DFT results

BiIn2Se3S [C2/m, No. 12]
functional: PBEsol
cell volume V: 786.5 Å³
number of formula units Z: 4
volume per atom: 28.09 Å³

NiPrGe [Pnma, No. 62]
functional: r²SCAN
unit cell volume (12 atoms): 232.7 Å³
volume per atom: 19.39 Å³

Ga3Pd2Gd [P6/mmm, No. 191]
functional: HSE06
cell volume: 105.6 Å³
number of formula units Z: 1

palladium diselenide [Pnnm, No. 58]
functional: r2SCAN+SOC
unit cell volume: 124.8 Å³
number of formula units Z: 2

Cd7Se5Te2 [R3m, No. 160]
functional: r²SCAN
volume of the unit cell (hexagonal axes): 1287 Å³
number of formula units Z: 3
volume per atom: 30.65 Å³

InTi2 [Cmcm, No. 63]
functional: HSE06
unit cell volume: 219.2 Å³
number of atoms in the cell: 12

VTa3C4 [Pmmm, No. 47]
functional: PBEsol
cell volume: 83.84 Å³
number of atoms in the cell: 8

Sc2InGaO6 [R3]
functional: LDA
volume of the conventional unit cell (hexagonal axes): 334.4 Å³
number of formula units Z: 3

NaLaGeSe4 [I222]
functional: r2SCAN+rVV10
unit-cell volume (14 atoms): 371.7 Å³

RbAuBi2 [P2/m]
functional: r2SCAN+rVV10
unit cell volume: 138.3 Å³
number of formula units Z: 1

NiAl2 [I4_1/amd, No. 141]
functional: r²SCAN
unit cell volume: 166.7 Å³
number of atoms in the cell: 12

Li2MgRh2O6 [C2/m]
functional: r²SCAN
conventional cell volume (Z = 2): 220.4 Å³